First-principles data

Task: estimate the DFT-r2SCAN result for CuZrTiO5 (P212121) (at 600 K).
Answer: lattice contribution to the thermal conductivity 2.4 W/(m K), phonon thermal conductivity of the isotopically pure crystal 2.4 W/(m K), phonon thermal conductivity κph in grains of size 100 nm 2.1 W/(m K), lattice heat diffusivity 0.68 mm²/s, volumetric heat capacity at constant volume 3.46 MJ/(m³ K) and heat-capacity-weighted anharmonic linewidth (% of frequency) 6.8

Q: What does r2SCAN+rVV10 give for Nb₃B₄ (001) (Immm) on Cs (110) (Im3̄m)?
A: The separation work is 0.72 J m⁻², the closest atomic contact across the interface is 3.52 Å and the contact potential difference V_CPD is 2.04 eV.

Task: estimate the r2SCAN shifted to the HSE06 gap result for LaY₃V₄O₁₆ (C222).
Answer: refractive index extrapolated to infinite wavelength 2.02, optical dielectric constant 4.09, refractive index at 589 nm 2.07, zero-frequency electronic birefringence Δn(0) 0.166, birefringence (λ = 589 nm) 0.180 and Abbe number 28

Q: What does r2SCAN+rVV10 give for amorphous Si87Mg13 oxynitride with 80% N (remark: a learned potential made the glass)?
A: The mean Born effective charge (BEC) on magnesium atoms is 2.10 e, the mean Born effective charge (BEC) on nitrogen atoms is -2.37 e, the mean Born effective charge (BEC) on oxygen atoms is -2.00 e and the mean Born effective charge (BEC) on silicon atoms is 3.22 e.